{"formula": "Ta3NbC2N2", "sg": "P3m1", "case": "neutral N vacancy (next to 4 Ta), 32-atom cell, from the pure elements", "xc": "MACE-MPA-0 (machine-learned potential)", "remark": "doubtful: it relaxed to a cell whose proportions differ from the given one's by over 8%", "formation energy [eV]": 1.9}
{"formula": "BiBrSe", "sg": "P3m1, No. 156", "case": "2D sheet, 4 layers", "xc": "TPSS", "computed band gap [eV]": 0.8, "experimental value": "bulk BiBrSe (Pnma): optical gap 1.5 eV (light polarised E parallel to c)"}
{"formula": "B₄Ba₂Pd₅", "sg": "C2/m, No. 12", "xc": "r²SCAN", "unscreened plasma energy of free electrons [eV]": 3.01, "least unscreened plasma energy over polarisations [eV]": 1.37, "lowest plasmon [eV]": 11.36, "sunlight absorbed by an opaque piece [%]": 53, "daylight through a 10 nm film [%]": 31, "width of hyperbolic range [eV]": 0.48}
{"formula": "Ba2Co(SeO3)2Cl2", "sg": "Pnnm", "xc": "r2SCAN+U", "shear modulus [GPa]": 24.9, "Young's modulus [GPa]": 64.8, "Poisson ratio": 0.30, "density [g/cm³]": 4.71, "hydrostatic bulk modulus [GPa]": 53.2, "universal anisotropy index": 0.77}